DFT results

| formula | symmetry | method | result |
|---|---|---|---|
| trigonal Hf3TiS4Se4 | P-3m1 | rev-vdW-DF2 | cell volume V 271.6 Å³; number of formula units Z 1; volume per atom 22.63 Å³ |
| Cd4SeS2Te | Pmm2 | LDA | cell volume V 218.1 Å³; number of formula units Z 1 |
| tetragonal Zn2InHgAl2 | P4mm | r2SCAN | volume of the conventional unit cell (Z = 1) 112.9 Å³; volume per atom 18.82 Å³ |
| tetragonal KTeOF3 | P42/n | r2SCAN | unit cell volume 801.6 Å³; number of atoms in the cell 48 |
| trigonal La3BiSe2 | P-3m1 | r²SCAN+D3(BJ)-ATM | volume of the unit cell (Z = 1) 184.6 Å³; volume per atom 30.76 Å³ |
| Na2CS3 | C2/c | r²SCAN+rVV10 | unit cell volume (24 atoms) 497.5 Å³ |
| Hf6Al2CN | C2/m | r2SCAN | cell volume (Z = 2) 337.3 Å³ |
| PbCoCu2O4 | P4/mmm | CHGNet 0.3.0 (machine-learned potential) | conventional cell volume (Z = 1) 110.1 Å³ |
| cubic gold (Au) | Im-3m | revTPSS | volume of the unit cell (2 atoms) 34.18 Å³ |
| rhombohedral LiGeCl3 | R-3 | r2SCAN | unit cell volume (hexagonal axes, Z = 6) 779.4 Å³ |
| rhombohedral Sc3Sb2 | R-3m | HSE06 | cell volume (hexagonal axes, Z = 6) 772.2 Å³ |
| PdAuCu3 | C2/c | EAM (force field) | volume of the conventional unit cell (Z = 4) 271.4 Å³; volume per atom 13.57 Å³ |
| monoclinic Al5N3As2 | Cm | MACE-MPA-0 (machine-learned potential) | unit cell volume (Z = 2) 293.5 Å³; volume per atom 14.68 Å³ |
| monoclinic ordered GaP0.25As0.75 | Pm | GFN1-xTB (tight binding) | unit cell volume (8 atoms) 188.8 Å³ |
| BaS2 | Cmmm | PBE+D3(BJ) | unit cell volume (6 atoms) 169.2 Å³ |
| orthorhombic Al3PAs2 | Imm2 | GFN1-xTB (tight binding) | unit cell volume (Z = 2) 257.9 Å³ |
| monoclinic ordered Ge0.25Si0.75 | C2/m | PBEsol | unit-cell volume (16 atoms) 332.2 Å³; volume per atom 20.76 Å³ |
| tetragonal HfZrIn6 | I4mm | PET-MAD-S 1.6 (machine-learned potential) | volume of the unit cell 352.8 Å³; number of formula units Z 2 |
| tetragonal MgCd2Zn2Se5 | I-4m2 | HSE06 | cell volume V 521.1 Å³; number of formula units Z 2 |
| tetragonal BaCuAlGe2 | I-4m2 | r2SCAN | conventional cell volume 210.4 Å³; number of atoms in the cell 10 |
| tetragonal AlSr2VO6 | P4/mmm | PBE | volume of the conventional unit cell (10 atoms) 113.6 Å³ |
| orthorhombic Rb3KCu4O4 | Imm2 | r²SCAN+D4 | unit cell volume 544.8 Å³; number of formula units Z 2; volume per atom 22.70 Å³ |
| rhombohedral Ag2MnTeO6 | R3 | SevenNet-0+D3(BJ) (machine-learned potential) | unit cell volume (hexagonal axes) 389.5 Å³; number of atoms in the cell 30 |
| orthorhombic AsPV2O8 | Amm2 | PBE | unit cell volume 279.4 Å³; number of formula units Z 2 |
| tetragonal CaLaZn | I4mm | rMS-RPBEl | volume of the unit cell 188.2 Å³; number of formula units Z 2; volume per atom 31.37 Å³ |
| monoclinic Ga5P2As2Sb | Cm | PBEsol | conventional cell volume 452.3 Å³; number of formula units Z 2 |
| orthorhombic HfAu3 | Pmmn | vdW-DF-cx | unit-cell volume 141.0 Å³; number of formula units Z 2; volume per atom 17.62 Å³ |
| LaCoIn5 | P4/mmm | PBEsol | unit cell volume 158.6 Å³; number of formula units Z 1 |
| monoclinic Al2SSe2 | Cc | PBEsol | unit cell volume (Z = 4) 472.3 Å³; volume per atom 23.61 Å³ |
| Y6RuO12 | R-3 | PBEsol | volume of the conventional unit cell (hexagonal axes, 57 atoms) 750.5 Å³ |
| rhombohedral SrPo(BO3)2 | R-3 | r²SCAN+rVV10 | unit-cell volume (hexagonal axes) 391.2 Å³; number of atoms in the cell 30; volume per atom 13.04 Å³ |
| Bi2U2Ta2O13 | P1 | r2SCAN | unit-cell volume 237.3 Å³; number of atoms in the cell 19 |